Calculated properties

At the r2SCAN meta-GGA level, ZrMoAl<sub>6</sub> [P4/mmm, tetragonal] shows an optical reflectivity R at 450 nm of 54 %, an optical reflectivity R at 550 nm of 48 %, an optical reflectivity R at 633 nm of 52 % and an optical reflectivity R at 650 nm of 53 %.
At the r2SCAN meta-GGA level, LaIrBN [P4/nmm] shows an optical reflectivity R at 450 nm of 38 %, an optical reflectivity R at 550 nm of 38 %, an optical reflectivity R at 633 nm of 38 % and an optical reflectivity R at 650 nm of 39 %.